Within AM05, monoclinic SbNbO₄ in C2/c (remark: doubtful: it includes the strain energy of another functional's geometry) is found to have a ΔEf of -2.0 eV/atom.
cubic Mg₃Cu₂Ga in Fd3̄m was studied in r²SCAN, where its ΔEf equals -0.2 eV/atom.
Within r2SCAN+D4, cubic N₂H₈AtCl in F4̄3m is found to have a ΔEf of -0.6 eV/atom.
Within r2SCAN+SOC, tetragonal AuPd₂Zn in P4/mmm is found to have a ΔEf of -0.4 eV/atom.
Within r2SCAN+rVV10, orthorhombic Y₃Ge₄ in Cmcm is found to have a ΔEf of -0.9 eV/atom.
Within r²SCAN, monoclinic AgV₂O₆H in C2/c is found to have a ΔEf of -1.9 eV/atom.
Within r2SCAN+SOC, VMoGe4 in C2/m is found to have a ΔEf of -0.1 eV/atom.
Within LDA, orthorhombic Ti₂CoRuGe₂ in Pmc2₁ is found to have a ΔEf of -0.6 eV/atom.
orthorhombic Tl₂Ag₂GeTe₄ in Ibam was studied in r2SCAN+rVV10, where its ΔEf equals -0.2 eV/atom.
Within r²SCAN, thiospinel CuIr₂S₄ is found to have a ΔEf of -0.5 eV/atom.
Within PBEsol, cubic ordered Mg₀.₇₅Zn₀.₂₅Te in P4̄3m is found to have a ΔEf of -0.7 eV/atom.
trigonal SrBe₂As₂ in P3̄m1 was studied in r²SCAN, where its ΔEf equals -0.7 eV/atom.
orthorhombic AcMoO₃ in Imma was studied in r2SCAN+U, where its ΔEf equals -2.9 eV/atom.
monoclinic Cu₆Ge₅ in C2/c was studied in r²SCAN, where its ΔEf equals 0.1 eV/atom.
Within r2SCAN+rVV10, rhombohedral TaHSe₂ in R3m is found to have a ΔEf of -0.9 eV/atom.
Within PET-MAD-S 1.6 (machine-learned potential), SrCu2PbSb2 in P-3m1 is found to have a ΔEf of -0.4 eV/atom.